{"compound": "Dy1 Li1 O12 P4", "space_group": "C2/c, No. 15", "method": "HSE06", "remark": "4f levels left out", "theoretical E_g [eV]": 8.1}
{"compound": "Cs1 H1 Na1 P1", "space_group": "P3m1, No. 156", "system": "under an applied pressure of 3 GPa", "method": "r²SCAN+D4", "volume per atom [A^3/atom]": 24}